At the TPSS level, an ultrathin sheet of TeSe2 [R-3m] (3 layers) shows an E_vac − E_CBM of 5.2 eV.
According to r²SCAN, Cr3Co5 [Cmmm] has a R at λ = 450 nm of 63 %, a R at λ = 550 nm of 60 %, a R at λ = 633 nm of 61 % and a R at λ = 650 nm of 61 %.
According to r²SCAN, Y6Pt2Se3S [C2/m] has a width of the hyperbolic region of 0.00 eV and an average interband ε₂ between 800 and 2500 nm of 19.
At the r²SCAN level, HfZr3O [Pm-3m] shows a shear modulus of 72.8 GPa, an E-modulus of 185 GPa, a Poisson's ratio of 0.27, a density ρ of 8.34 g/cc, an incompressibility K of 135 GPa and a universal anisotropy index A^U of 0.30.
At the r²SCAN level, ScRuCo2C [P4/mmm] (remark: without LO-TO splitting) shows a maximum zone-center phonon frequency (no LO-TO splitting) of 569 cm⁻¹.
At the r2SCAN with HSE06 band edges level, Sn on Zn's site in Ag2ZnSnS4 [I-4] (remark: further charges may be stable) shows a zero-phonon line (ZPL) for hole capture at q = +1 of 0.90 eV, a relaxation energy E_rel (hole capture, initial charge +1) of 0.46 eV, an average phonon energy for hole capture in charge state +1 of 30 meV, a HR factor S, lower limit (h⁺ capture, charge state +1) of 15.3, a classical barrier for nonradiative hole capture in charge state +1 of 0.10 eV and a luminescence band maximum for radiative capture of a hole by the defect with charge +1 of 0.44 eV.
According to r²SCAN, Ti4TaC4 [I4/m] has a Ti 3d partial density of states at the Fermi level per eV per Ti atom of 0.58, a Ta 5d partial density of states at the Fermi level per eV per Ta atom of 0.97 and a C 2p partial density of states at the Fermi level per eV per C atom of 0.11.
According to HSE06, Cs2EuI2Cl2 [I4/mmm] has a calculated VBM–CBM gap of 3.4 eV.
At the r2SCAN+rVV10 level, Ca3MgBr6Cl2 [C2/m] shows a principal component of the electric field gradient at the magnesium site of -0.34 ×10²¹ V/m², a quadrupole asymmetry parameter for magnesium of 0.65, a magnitude of the Mg quadrupole coupling constant of 1.64 MHz, a highest zero-field quadrupole resonance frequency of the Mg nuclei of 0.459 MHz, a principal component of the electric field gradient at the chlorine site of -4.70 ×10²¹ V/m² and a quadrupole asymmetry parameter for chlorine of 0.72.
At the PBEsol level, In2Al3P5 [I-4m2] shows a static refractive index n(0) averaged over directions of 3.049.
At the HSE06 level, MnWIr6 [P-6m2] (remark: not the ground state) shows a VRH Poisson's ratio of 0.268, a longitudinal wave velocity of the polycrystalline aggregate of 5.381 km s⁻¹, an isotropic aggregate V_S of 3.029 km s⁻¹ and a θ_D from the mean sound velocity of 414.8 K.
According to r²SCAN, La4InO3 [P6_3/mmc] has a bulk modulus B_0 of 91 GPa.
At the PET-MAD-S 1.6 (machine-learned potential) level, CaLa2Se4 [Fd-3m] shows an arithmetic mean of the Voigt and Reuss shear moduli of 5.41 GPa, an E_Hill of 15.58 GPa, an elastic constant C11 of 44.46 GPa, an elastic constant C12 of 41.78 GPa, an elastic constant C44 of 12.35 GPa and a VRH Poisson's ratio of 0.439.
At the r²SCAN level, CaPtF5 [C2/c] shows a distance between the nearest platinum and fluorine atoms of 1.96 angstrom and a distance between the nearest calcium and fluorine atoms of 2.20 angstrom.
At the r²SCAN level, Mo3C2H [P-62m] shows a bulk modulus B_0 of 257 GPa.
According to MACE-MPA-0 (machine-learned potential), Ag3CuAl6 [P3m1] (remark: without LO-TO splitting) has a maximum zone-center phonon frequency (no LO-TO splitting) of 298 cm⁻¹.